Computed values

formula & symmetry & system & theory & result \\
\hline
LaSbS & I4/mmm, tetragonal & - & r²SCAN & net magnetic moment μ 0.0 μ_B/atom \\
Pb$_{4}$SnSe$_{5}$(100) slab & I4/mmm, tetragonal & 8.6 Å film & vdW-DF-cx & surface electron affinity (EA) 3.7 eV \\
K$_{2}$TiOF$_{4}$ & Pnma, orthorhombic & - & r2SCAN+rVV10 & net magnetic moment μ 0.0 μ_B/atom \\
Ti$_{8}$Mo & P$\bar{6}$2m, hexagonal & - & r²SCAN & volumetric mass density 5.26 g/cm³; cohesive energy per atom 4.74 eV per atom \\